Calculated properties

As1 Ho3 S1 Se1 (P3m1) | r2SCAN+rVV10 | CIE 1976 a,b chroma 31 | perceptual lightness L* 48 | CIE a* 30 | b* value -4 | minimum plasma energy over polarizations 4.07 eV
N1 Pt1 V3 (Pm$\bar{3}$m) | r²SCAN | CIE 1976 a,b chroma 3 | perceptual lightness L* 81 | CIE a* 0.00 | b* value 3 | minimum plasma energy over polarizations 2.10 eV | plasma frequency anisotropy ω$_{p}$,mid/ω$_{p}$,max along the principal axes 0.94